Computed values

With r2SCAN+rVV10, we obtain for C26H18N8O6 (P-1) an energy above hull of 308 meV/atom, a cohesive energy of 5.25 eV/atom and a density of 1.63 g/cm³.
With r2SCAN+rVV10, we obtain for Sr2P (P-3m1) a nearest neighbours (Sr–P) of 3.00 Å.
With r2SCAN+rVV10, we obtain for the tetragonal scandium vanadate (101)/cubic platinum diphosphide (110) interface a work of separation of 0.58 J/m², a shortest distance across of 1.61 Å and an interface dipole of -0.97 eV.
With r2SCAN+rVV10, we obtain for a self-trapped hole in TeOF2 (P21) a trapping energy of 1.34 eV, a level above valence band of 3.05 eV, a distortion energy of 1.71 eV and a hopping barrier of 0.80 eV.
Calculations on Sc3In2N5 (C2/m) with r2SCAN meta-GGA yield an energy of formation of -1.26 eV/atom.
Calculations on InKP2 (P21) with r2SCAN+rVV10 yield a bulk modulus of 33 GPa.
Calculations on Ti4CO (P2/m) with WC yield a volume of 12.4 Å³/atom.
With r2SCAN+rVV10, we obtain for Bi4Ba7O (C2/m) a volume of 43.7 Å³/atom.
With r2SCAN+rVV10, we obtain for Bi2Tl5Cs (Immm) a colour CIELAB (L*) of 78, a colour CIELAB (a*) of 1, a colour CIELAB (b*) of -6 and a colour CIELAB (C*) of 6.
With r2SCAN meta-GGA, we obtain for NbLuSe4 (C2/c) (-1% equibiaxial strain in (001)) a volume of 23.9 Å³/atom.
With r2SCAN+rVV10, we obtain for Ba4NS (C2/m) a calculated layer band gap of 0.00 eV.
Calculations on Ra4KF10 (I4/m) with HSE06 hybrid DFT yield a sizes of the largest moments within atomic spheres (F) of 0.12 μB.
With r2SCAN+rVV10, we obtain for Bi12Ni4Sr (Im-3) a colour CIELAB (L*) of 83, a colour CIELAB (a*) of 2, a colour CIELAB (b*) of 1 and a colour CIELAB (C*) of 3.
Calculations on NbFeIr (Imma) with r2SCAN meta-GGA yield a states at Fermi level with spin-orbit coupling of 0.85 per eV per atom and a cohesive energy with spin-orbit coupling of 6.12 eV/atom.
With HSE06 hybrid DFT, we obtain for AlInNa2S4 (I-4) a calculated least direct gap of 3.77 eV and a calculated band gap with spin-orbit coupling of 3.77 eV.
With GGA-PBEsol, we obtain for AlZnAu2Mg (P3m1) a density of states within about 0.4 eV of the Fermi level of 0.245 states/eV per atom.